Computed values

We ran r2SCAN with HSE06 band edges on a Tb substitutional on Ge in α-PbO2-type GeO2 in Pbcn, No. 60 (under the most favorable growth conditions for the defect) (remark: further charges may be stable) and found that its formation energy (E_F = E_g/2) is 4.03 eV.

When a missing copper atom (V_Cu) in CdCu2GeTe3S in Cm (at the allowed chemical potentials that minimize its formation energy) is calculated with r2SCAN+rVV10 with HSE06 band edges, the formation energy (E_F = E_g/2) is 0.00 eV.

We ran r2SCAN with HSE06 band edges on tellurium substituting for bismuth (Te_Bi) in half-Heusler BiPdY (at the allowed chemical potentials that minimize its formation energy) and found that its formation energy (E_F = E_g/2) is 0.61 eV.

When a missing scandium atom (V_Sc) in ScCoSm2O6 in P21/c (at the allowed chemical potentials that minimize its formation energy) is calculated with r2SCAN with HSE06 band edges, the formation energy (E_F = E_g/2) is 0.90 eV.